We ran HSE06 on MoNCl3 (P-1) and found that its computed energy band gap is 2.69 eV.